Calculated properties

Crystal; Symmetry; Method; n_max − n_min; Real part of the refractive index
PbICl; Pnma; r2SCAN, of the electrons alone, at long wavelengths; 0.097; 2.578
double perovskite Cs2AgInF6; Fm-3m, No. 225; HSE06, of the electrons alone, at long wavelengths; 0.000; 1.530